DFT results

DFT (r2SCAN) gives Al$_2$AgLaSi (space group I4mm, tetragonal) a formation energy relative to the convex hull of 0.0 meV atom⁻¹, a cohesive energy (E$_{coh}$) of 4.22 eV/atom, a Fermi-level density of states of 0.35 per eV per atom, a bare linear specific-heat coefficient γ$_b$ of 4.10 mJ/(mol K²) and a density of 5.42 g/cc. DFT (r2SCAN) gives AlIrFeTa (space group F-43m, cubic) a formation energy relative to the convex hull of 0.0 meV atom⁻¹, a cohesive energy (E$_{coh}$) of 6.45 eV/atom, a Fermi-level density of states of 0.28 per eV per atom, a bare linear specific-heat coefficient γ$_b$ of 2.60 mJ/(mol K²), a density of 13.27 g/cc and a formation energy with SOC of -0.621 eV/atom. DFT (r2SCAN) predicts that NiZr$_2$P$_2$ (space group P6$_3$/mmc, hexagonal) has a formation energy relative to the convex hull of 0.0 meV atom⁻¹, a cohesive energy (E$_{coh}$) of 5.98 eV/atom, a Fermi-level density of states of 0.15 per eV per atom, a bare linear specific-heat coefficient γ$_b$ of 1.80 mJ/(mol K²) and a density of 6.27 g/cc. DFT (r2SCAN) gives CdLiNa$_6$ (space group C2/m, monoclinic) a formation energy relative to the convex hull of 61 meV atom⁻¹, a cohesive energy (E$_{coh}$) of 1.14 eV/atom, a Fermi-level density of states of 0.45 per eV per atom, a bare linear specific-heat coefficient γ$_b$ of 8.56 mJ/(mol K²) and a density of 1.68 g/cc. DFT (r2SCAN) predicts that CuCoFeGe$_2$ (space group Pmma, orthorhombic) has a formation energy relative to the convex hull of 83 meV atom⁻¹, a cohesive energy (E$_{coh}$) of 4.22 eV/atom, a Fermi-level density of states of 0.27 per eV per atom, a bare linear specific-heat coefficient γ$_b$ of 3.20 mJ/(mol K²) and a density of 8.17 g/cc. DFT (r2SCAN) gives La12SnSi5 (space group Immm) a formation energy relative to the convex hull of 21 meV atom⁻¹, a cohesive energy (E$_{coh}$) of 4.71 eV/atom, a Fermi-level density of states of 0.71 per eV per atom, a bare linear specific-heat coefficient γ$_b$ of 30.1 mJ/(mol K²), a density of 5.80 g/cc and a formation energy with SOC of -0.611 eV/atom. DFT (r2SCAN) gives Ni$_3$Ta$_2$Ge (space group P6$_3$/mmc, hexagonal) a formation energy relative to the convex hull of 27 meV atom⁻¹, a cohesive energy (E$_{coh}$) of 5.99 eV/atom, a Fermi-level density of states of 0.51 per eV per atom, a bare linear specific-heat coefficient γ$_b$ of 7.26 mJ/(mol K²), a density of 12.8 g/cc and a formation energy with SOC of -0.366 eV/atom. DFT (r2SCAN) gives GaPtSr (space group Pnma, orthorhombic) a formation energy relative to the convex hull of 50 meV atom⁻¹, a cohesive energy (E$_{coh}$) of 4.31 eV/atom, a Fermi-level density of states of 0.77 per eV per atom, a bare linear specific-heat coefficient γ$_b$ of 5.43 mJ/(mol K²), a density of 8.92 g/cc and a formation energy with SOC of -0.844 eV/atom. DFT (r2SCAN) predicts that Cu$_5$As (space group P-62m, hexagonal) has a formation energy relative to the convex hull of 47 meV atom⁻¹, a cohesive energy (E$_{coh}$) of 3.68 eV/atom, a Fermi-level density of states of 0.35 per eV per atom, a bare linear specific-heat coefficient γ$_b$ of 4.98 mJ/(mol K²) and a density of 8.85 g/cc. DFT (r2SCAN) predicts that Ni2TiGa (space group P63/mmc) has a formation energy relative to the convex hull of 34 meV atom⁻¹, a cohesive energy (E$_{coh}$) of 4.73 eV/atom, a Fermi-level density of states of 0.64 per eV per atom, a bare linear specific-heat coefficient γ$_b$ of 6.00 mJ/(mol K²) and a density of 7.50 g/cc. DFT (r2SCAN) predicts that Pt$_2$NiCo (space group Pmmm, orthorhombic) has a formation energy relative to the convex hull of 4 meV atom⁻¹, a cohesive energy (E$_{coh}$) of 5.32 eV/atom, a Fermi-level density of states of 0.89 per eV per atom, a bare linear specific-heat coefficient γ$_b$ of 8.36 mJ/(mol K²), a density of 15.91 g/cc and a formation energy with SOC of -0.126 eV/atom. DFT (r2SCAN) predicts that Mo2Co3Rh3 (space group P-6m2) has a formation energy relative to the convex hull of 89 meV atom⁻¹, a cohesive energy (E$_{coh}$) of 5.28 eV/atom, a Fermi-level density of states of 0.63 per eV per atom, a bare linear specific-heat coefficient γ$_b$ of 11.76 mJ/(mol K²) and a density of 10.79 g/cc. DFT (r2SCAN) gives Yb$_2$BiO$_6$As (space group Cmc2$_1$, orthorhombic) a formation energy relative to the convex hull of 165 meV atom⁻¹, a cohesive energy (E$_{coh}$) of 4.88 eV/atom, a Fermi-level density of states of 0.63 per eV per atom, a bare linear specific-heat coefficient γ$_b$ of 14.8 mJ/(mol K²), a density of 8.13 g/cc and a formation energy with SOC of -2.219 eV/atom. DFT (r2SCAN) predicts that SrRhSi3 (space group I4mm) has a formation energy relative to the convex hull of 0.0 meV atom⁻¹, a cohesive energy (E$_{coh}$) of 4.87 eV/atom, a Fermi-level density of states of 0.34 per eV per atom, a bare linear specific-heat coefficient γ$_b$ of 4.05 mJ/(mol K²) and a density of 5.04 g/cc. DFT (r2SCAN) gives SrAgAu2Ga2 (space group P-3m1) a formation energy relative to the convex hull of 35 meV atom⁻¹, a cohesive energy (E$_{coh}$) of 3.36 eV/atom, a Fermi-level density of states of 0.34 per eV per atom, a bare linear specific-heat coefficient γ$_b$ of 4.80 mJ/(mol K²), a density of 9.54 g/cc and a formation energy with SOC of -0.509 eV/atom. r²SCAN+rVV10 predicts that Ta2NiSe4S2 (space group C2/m) has a formation energy relative to the convex hull of 13 meV atom⁻¹, a cohesive energy (E$_{coh}$) of 5.12 eV/atom, a Fermi-level density of states of 0.16 per eV per atom, a bare linear specific-heat coefficient γ$_b$ of 3.42 mJ/(mol K²), a density of 7.14 g/cc and a formation energy with SOC of -0.835 eV/atom.